r²SCAN run on Zn8Zr7TiN16 in Pm finished: bulk modulus K = 145 GPa
r²SCAN run on Ti5Co4Cu in P4/mmm finished: bulk modulus K = 155 GPa
r²SCAN run on PdAs2O6 in P-31m finished: bulk modulus K = 167 GPa
PET-OMat-S (machine-learned potential) run on Sn3Ge3SeS3Te2 in Cm finished: bulk modulus K = 28 GPa
r²SCAN run on Y4RhAl12 in Im-3m finished: bulk modulus K = 90 GPa
r²SCAN run on Hf8C5N3 in R-3m finished: bulk modulus K = 260 GPa
r²SCAN run on Tb4Zn3Al in Im-3m finished: bulk modulus K = 65 GPa
r²SCAN+U run on Ba2Mn2F11 in P32 finished: bulk modulus K = 40 GPa
r²SCAN run on K2(HF)4(HF2)F in P21/c finished: bulk modulus K = 20 GPa
PET-MAD-S 1.6 (machine-learned potential) run on BaCF in C2/m finished: bulk modulus K = 48 GPa
r²SCAN run on HgCdSeS in R3m finished: bulk modulus K = 55 GPa
r²SCAN+rVV10 run on BaZrSe2S in Pnma finished: bulk modulus K = 54 GPa
r²SCAN+rVV10 run on MnSiTe3 in R-3 finished: bulk modulus K = 30 GPa
r²SCAN run on 1T-Sc2CCl2 finished: bulk modulus K = 35 GPa
r²SCAN+rVV10 run on TlHgAsS3 in Cmce finished: bulk modulus K = 28 GPa
r²SCAN+rVV10 run on C6H4F2 in P21/c finished: bulk modulus K = 11 GPa